According to r²SCAN, Hf8Al (I4/mmm) has an interband ε2 at 0.5 eV of 94, an interband ε2 at 0.75 eV of 78, an interband ε2 at 1 eV of 54, an interband ε2 at 1.25 eV of 39, an interband ε2 at 1.5 eV of 27 and an interband ε2 at 2 eV of 17.